Calculated properties

crystal; space group; case; expt.; theory; remark; result
CdMn2Br6; -; sheet; -; r²SCAN; -; electron affinity 3.80 eV
Na3LuI6; C2; -; -; r2SCAN+rVV10; -; "electrons per atom (filled shells, Lu 5d) 1.9; electrons per atom (filled shells, Lu 4f) 14; band centre from the valence band top (filled shells, Lu 4f) -4.25 eV; electrons per atom (filled shells, I 5p) 5.5; band centre from the valence band top (filled shells, I 5p) -1.19 eV"
Mo3Cr3Si2; R32; -; -; r²SCAN; -; states at the Fermi level 0.53 per eV per atom
La2IrPt3Si4; P-4m2; -; -; r²SCAN; -; bulk modulus 156 GPa
A15 Mo3Ge; -; arsenic atom occupying a molybdenum lattice site (As_Mo), substituted fraction x = 1/24; -; GAM; -; density of states within about 0.4 eV of the Fermi level 0.529 states/eV per atom
Nb0.778Ta0.222Ge2; P6222; random alloy; -; r²SCAN; -; "mixing energy -0.6 meV/atom; interaction parameter -0.011 eV per shared site; density 8.84 g/cm³; volume above Vegard's law 0.0 %"
dicalcium magnesium disilicate; P-421m; -; formation enthalpy -902.3 kcal/mol (akermanite, single crystal, 298 K); r2SCAN+D3; -; formation energy -3.26 eV per atom
silver diphosphide; P21/c; holes; -; r2SCAN with spin–orbit coupling; The undoped crystal's own electrons and holes change the coefficient by 10 μV/K or more up to 10¹⁸ per cm³ at 900 K, and the second set's often at heavier doping and lower temperature too. Those values hang on the gap, and on giving electrons and holes the same relaxation time. r2SCAN usually makes a gap too narrow. HSE06 gives these bands a gap of 1.23 eV; "Seebeck coefficient at 900 K (doping 1e+18 per cm³) 418 μV/K; Seebeck coefficient at 900 K (doping 1e+19 per cm³) 410 μV/K; Seebeck coefficient at 900 K (doping 1e+20 per cm³) 239 μV/K; Seebeck coefficient at 900 K (doping 1e+21 per cm³) 113 μV/K"
CsTl2WBr8; P2/m; -; -; r2SCAN+U+rVV10; -; "electrons per atom (filled shells, Cs 5p) 6.0; band centre from the Fermi level (filled shells, Cs 5p) -7.38 eV; electrons per atom (filled shells, Tl 6s) 1.8; band centre from the Fermi level (filled shells, Tl 6s) -4.11 eV; electrons per atom (filled shells, Tl 6p) 1.0; electrons per atom (filled shells, W 5d) 4.4"
LaNiIrO6; P312; Ir 4f7/2 core level; -; r2SCAN+U; -; binding energy from the valence band top 62.71 eV
ZnAl2Te2Se2; C2; calculated at 300 K; -; r2SCAN+rVV10; -; "cubic forces at classical thermal displacements percent of harmonic 18; four phonon percent of heat carrying phonons scattering 8; tunnelling percent of conductivity 1"
SnSi7; P-4m2; on the lattice of GeSi7; -; r²SCAN; -; calculated smallest direct gap 0.388 eV
hexagonal zirconium monoxide; P-62m; -; -; MN15-L; -; density of states within about 0.2 eV of the Fermi level 0.029 states/eV per atom
zinc orthostannate; Cmmm; nitrogen atom occupying an oxygen lattice site (N_O), at (0.25, 0, 0), Wyckoff 4g, synthesis conditions most conducive to this defect; -; r2SCAN with HSE06 band edges; further charges may be stable; formation energy with Fermi level in mid gap 2.88 eV
AgCuO2; P63/mmc; -; -; r2SCAN+U; -; formation energy -0.50 eV per atom
BaSr2MoN4; Pmn21; -; -; r²SCAN; signs depend on the cell's orientation; "piezoelectric strain coefficient (d15) 7.2 pC/N; piezoelectric strain coefficient (d24) 10.2 pC/N; piezoelectric strain coefficient (d31) 32.0 pC/N; piezoelectric strain coefficient (d32) 1.1 pC/N; piezoelectric strain coefficient (d33) -41.3 pC/N"
In3Ga2F9; R-3c; -; -; r²SCAN; -; calculated band gap 3.62 eV
Ag2GeSiTe4; Fmm2; -; -; HSE06; -; formation energy -0.09 eV per atom
NiAuSn6; R-3; -; -; r²SCAN; -; formation energy 0.02 eV per atom
MgF2(100) on Ta(100); -; -; -; r2SCAN+rVV10; "an idealized interface; this method failed its lab check"; "inverse interface capacitance with relaxed ions -2.8 m²/F; added equivalent oxide thickness with relaxed ions -1.0 Å"
CaScInGa; P4mm; -; -; r²SCAN; -; formation energy -0.54 eV per atom
KScO2; R-3m; magnesium atom occupying a scandium lattice site (Mg_Sc); -; r2SCAN with HSE06 band edges; further charges may be stable; "unpaired electrons (charge 0) 1; unpaired electrons (charge -1) 0.00"
LiVPb2O6; R3; -; -; HSE06; -; calculated band gap 1.28 eV
YPt4GaAl2; R-3m; -; -; r²SCAN; -; states at Fermi level with spin-orbit coupling 0.21 per eV per atom